First-principles data

When cubic rubidium hexaiodoplatinate is calculated with HSE06 with spin-orbit coupling, the excess of the least direct gap over the band gap by HSE06 with spin-orbit coupling is 0.16 eV and the narrowing of HSE06's band gap by spin-orbit coupling is 0.11 eV.
We ran HSE06 with spin-orbit coupling on cubic BAs (space group F-43m) and found that its excess of the least direct gap over the band gap by HSE06 with spin-orbit coupling is 2.15 eV and its narrowing of HSE06's band gap by spin-orbit coupling is 0.08 eV.